Simulation summary

When AsTe4I (P3m1) is calculated with r2SCAN+rVV10, the m*_DOS,e is 0.27 m_e, the minimum directional electron effective mass is 0.21 m_e, the maximum directional electron effective mass is 0.42 m_e, the splitting between the lowest and next conduction bands at the conduction band minimum is 0.42 eV, the DOS effective mass md* for holes is 1.72 m_e and the hole effective mass in the lightest direction is 0.46 m_e.
When silver aluminium telluride (P-4m2) is calculated with r2SCAN+rVV10, the m*_DOS,e is 0.15 m_e, the minimum directional electron effective mass is 0.14 m_e, the maximum directional electron effective mass is 0.21 m_e, the splitting between the lowest and next conduction bands at the conduction band minimum is 0.88 eV, the DOS effective mass md* for holes is 1.42 m_e and the hole effective mass in the lightest direction is 0.55 m_e.
We ran r2SCAN+rVV10 on rubidium tin bromide (R3c) and found that its m*_DOS,e is 2.78 m_e, its minimum directional electron effective mass is 0.79 m_e, its maximum directional electron effective mass is 1.19 m_e, its splitting between the lowest and next conduction bands at the conduction band minimum is 0.12 eV, its DOS effective mass md* for holes is 0.56 m_e and its hole effective mass in the lightest direction is 0.53 m_e.
When SrGa4O7 (C2/c) is calculated with DFT (r2SCAN), the m*_DOS,e is 0.37 m_e, the minimum directional electron effective mass is 0.36 m_e, the maximum directional electron effective mass is 0.39 m_e, the splitting between the lowest and next conduction bands at the conduction band minimum is 2.86 eV, the DOS effective mass md* for holes is 6.86 m_e and the hole effective mass in the lightest direction is 0.97 m_e.